DFT results

formula, symmetry, method, remark, result
Fe3Al2Si, P4/mmm, r²SCAN, -, volume of the conventional unit cell 68.93 Å³; number of formula units Z 1
Al1 Cu1, No. 63, TPSS, -, volume of the conventional unit cell (8 atoms) 107.7 Å³
Mn2FeAl3, P4/mmm, r²SCAN, doubtful: it relaxed to a cell whose proportions differ from the given one's by over 8%, cell volume V 77.64 Å³; number of formula units Z 1
Ga1 S9 Sb1 Tb4, No. 41, revPBE, -, volume of the unit cell (120 atoms) 2776 Å³
Al1 Ni3 Ta2, No. 194, GGA-PBEsol, -, conventional cell volume 156.5 Å³; number of atoms in the cell 12
As1 Au1 C2 Ti4, No. 187, GGA-PBEsol, -, unit cell volume 105.7 Å³; number of formula units Z 1; volume per atom 13.22 Å³
CsCl-type CsBr, Pm-3m, GGA-PBEsol, -, unit cell volume (Z = 1) 76.62 Å³
Ca2 Cd1 Sb2, No. 36, SevenNet-l3i5 (machine-learned potential), -, unit cell volume (Z = 4) 601.6 Å³; volume per atom 30.08 Å³
zinc-blende Sn0.5Si0.5, -, PET-MAD-S 1.6 (machine-learned potential), -, volume of the unit cell (8 atoms) 219.2 Å³
As2 Pd2 Sr1, No. 139, GGA-PBE, -, unit cell volume 204.8 Å³; number of atoms in the cell 10; volume per atom 20.48 Å³
TmInTe2, R-3m, MACE-MPA-0 (machine-learned potential), -, cell volume V (hexagonal axes) 407.3 Å³; number of formula units Z 3; volume per atom 33.94 Å³
Nb7Cr, Cmmm, r²SCAN, -, cell volume V (Z = 2) 275.2 Å³
Pb3HgSn2Te6, Amm2, PET-OMAD-S (machine-learned potential), -, unit cell volume 758.4 Å³; number of formula units Z 2
Cl2 Hg1 O2 Pb2, No. 12, r²SCAN, -, cell volume V (14 atoms) 311.6 Å³
Bi1 Sb1 Te3, No. 10, r²SCAN+D4, -, cell volume (10 atoms) 342.4 Å³; volume per atom 34.24 Å³
Cl4 Pd1 Rb2, No. 123, MACE-MPA-0 (machine-learned potential), -, unit cell volume 247.5 Å³; number of atoms in the cell 7; volume per atom 35.36 Å³